r2SCAN gives tetragonal TiCrGe in I4/mmm (remark: The state that began with all its spins parallel has moments of quite other sizes, and lies 281 meV per spin above this order in r2SCAN, which is far less than in the model. So its spins don't follow the model, and none of these values can be relied on) a ⟨μ_spin(Cr)⟩ including induced moments of 2.7 μ_B. r²SCAN+U+rVV10 gives orthorhombic chromium pentafluoride (CrF5) in P2_12_12_1 a ⟨μ_spin(Cr)⟩ including induced moments of 1 μ_B. r²SCAN+U gives triclinic BaSr2CrF8 in P-1 a ⟨μ_spin(Cr)⟩ including induced moments of 4 μ_B. r2SCAN gives orthorhombic Ba3FeO5 in Fmmm a ⟨μ_spin(Fe)⟩ including induced moments of 3.98 μ_B.